Computed values

1. MgHfCuAu intermetallic (No. 216): r2SCAN meta-GGA ε_2^inter(0.5 eV) 37, ε_2^inter(0.75 eV) 51, ε_2^inter(1 eV) 37, ε_2^inter(1.25 eV) 30, ε_2^inter(1.5 eV) 16, ε_2^inter(2 eV) 9.5
2. ScRuGe (Pnma): r2SCAN meta-GGA ε_2^inter(0.5 eV) 38, ε_2^inter(0.75 eV) 24, ε_2^inter(1 eV) 25, ε_2^inter(1.25 eV) 25, ε_2^inter(1.5 eV) 23, ε_2^inter(2 eV) 19
3. ZrZnGa (Pnma): r2SCAN meta-GGA ε_2^inter(0.5 eV) 33, ε_2^inter(0.75 eV) 26, ε_2^inter(1 eV) 25, ε_2^inter(1.25 eV) 22, ε_2^inter(1.5 eV) 19, ε_2^inter(2 eV) 18
4. Pt₅Cu₆Ag intermetallic (No. 65): r2SCAN meta-GGA ε_2^inter(0.5 eV) 54, ε_2^inter(0.75 eV) 42, ε_2^inter(1 eV) 33, ε_2^inter(1.25 eV) 26, ε_2^inter(1.5 eV) 24, ε_2^inter(2 eV) 16
5. Sc8P3OS3 (R-3m): r2SCAN meta-GGA ε_2^inter(3 eV) 6.1, ε_2^inter(5 eV) 6.7
6. NbPd₂ intermetallic (No. 71): r2SCAN meta-GGA ε_2^inter(3 eV) 21, ε_2^inter(5 eV) 9.2
7. Co₂RuGa₃ intermetallic (No. 123): r2SCAN meta-GGA ε_2^inter(0.5 eV) 52, ε_2^inter(0.75 eV) 38, ε_2^inter(1 eV) 30, ε_2^inter(1.25 eV) 24, ε_2^inter(1.5 eV) 21, ε_2^inter(2 eV) 17
8. SrAg₈Zn₄ intermetallic (No. 139): r2SCAN meta-GGA ε_2^inter(3 eV) 3.5, ε_2^inter(5 eV) 4.4
9. KCuZrTe2Se (Cmcm): r2SCAN+rVV10 ε_2^inter(0.5 eV) 7.2, ε_2^inter(0.75 eV) 6.8, ε_2^inter(1 eV) 4.8, ε_2^inter(1.25 eV) 3.5, ε_2^inter(1.5 eV) 5.1, ε_2^inter(2 eV) 11
10. Ta2SiC (P63/mmc): r2SCAN meta-GGA ε_2^inter(3 eV) 16, ε_2^inter(5 eV) 10
11. Sc (No. 194): r2SCAN meta-GGA ε_2^inter(3 eV) 9.7, ε_2^inter(5 eV) 2.8
12. zirconium molybdenum phosphide ZrMoP (No. 189): r2SCAN meta-GGA ε_2^inter(0.5 eV) 33, ε_2^inter(0.75 eV) 29, ε_2^inter(1 eV) 20, ε_2^inter(1.25 eV) 16, ε_2^inter(1.5 eV) 17, ε_2^inter(2 eV) 26